First-principles data

According to optB86b-vdW, Mn₃TaHf₂ (R3̄m) has a unit-cell volume (hexagonal axes) of 274.9 Å³ and a number of atoms in the cell of 18.

According to DFT-PBEsol, NiRhCa (Imma) has a volume of the unit cell (12 atoms) of 191.1 Å³ and a volume per atom of 15.92 Å³.

At the DFT (LDA) level, HgSnCs₂I₆ (R3̄) shows a volume of the conventional unit cell (hexagonal axes, Z = 3) of 1254 Å³.

According to r2SCAN+rVV10, Heusler AlRu₂Nb has a volume of the unit cell of 231.9 Å³ and a number of atoms in the cell of 16.

At the DFT (LDA) level, hcp Mg (P63/mmc) shows a cell volume V of 43.41 Å³, a number of atoms in the cell of 2 and a volume per atom of 21.71 Å³.

At the r2SCAN+rVV10 level, GaCd₂AgSe₄ (I4̄2m) shows a unit cell volume of 423.0 Å³ and a number of formula units Z of 2.

At the DFT-PBE level, ZrHf₂O₆ (Immm) shows a unit-cell volume of 199.1 Å³ and a number of formula units Z of 2.

According to PET-OMat-S (machine-learned potential), MgPb₄Se₂Te₃ (I4mm) has a unit cell volume (Z = 2) of 637.0 Å³.

At the DFT-r2SCAN level, Ti3NbC2N2 (Cmmm) shows a unit cell volume (16 atoms) of 161.8 Å³ and a volume per atom of 10.11 Å³.

At the DFT-r2SCAN level, IrCaBa₂O₆ (Fm3̄m) shows a volume of the conventional unit cell of 586.4 Å³, a number of atoms in the cell of 40 and a volume per atom of 14.66 Å³.

According to DFT-PBEsol, Au₂Zr (I4/mmm) has a unit cell volume of 109.5 Å³ and a number of formula units Z of 2.

According to DFT-r2SCAN, Ti3O (R-3c) has a unit cell volume (hexagonal axes, Z = 6) of 326.1 Å³ and a volume per atom of 13.59 Å³.

According to DFT-r2SCAN, Nb₂Ta₆PS (P4mm) has a unit cell volume (Z = 1) of 174.2 Å³.

At the HSE06+D3 level, InCdKAs₂ (Pnma) shows a unit-cell volume (Z = 4) of 530.2 Å³.

At the DFT-PBE level, Pd (Fm3̄m) shows a cell volume of 61.37 Å³, a number of atoms in the cell of 4 and a volume per atom of 15.34 Å³.

According to AM05, InAu₄Ba₂Si₃ (P4̄m2) has a conventional cell volume of 219.7 Å³ and a number of formula units Z of 1.

At the r2SCAN+rVV10 level, IrPd₈Se₁₅ (P1) shows a unit-cell volume of 473.3 Å³, a number of formula units Z of 1 and a volume per atom of 19.72 Å³.

At the r2SCAN+rVV10 level, Ba2LaSb2 (P-3m1) shows a volume of the unit cell of 241.9 Å³ and a number of formula units Z of 1.

According to WC, SbNiF₆ (R3̄) (remark: doubtful: it relaxed to a cell whose proportions differ from the given one's by over 8%) has a volume of the unit cell (hexagonal axes) of 381.6 Å³ and a number of atoms in the cell of 24.

At the DFT-r2SCAN level, AuPdZr₂ (Fm3̄m) shows a volume of the conventional unit cell of 308.5 Å³ and a number of atoms in the cell of 16.

According to DFT-PBEsol, Zn₂HgCd₃Te₆ (P1) has a unit-cell volume (12 atoms) of 383.3 Å³.

At the HSE06+D3 level, Bi₄SrTe₇ (P3̄m1) shows a unit cell volume (Z = 1) of 395.3 Å³.

According to DFT-r2SCAN, GaAlO3 (R3c) has a unit cell volume (hexagonal axes, Z = 6) of 271.2 Å³.

At the DFT-PBE level, SrHCl (P6₃/mmc) shows a conventional cell volume of 124.6 Å³, a number of atoms in the cell of 6 and a volume per atom of 20.77 Å³.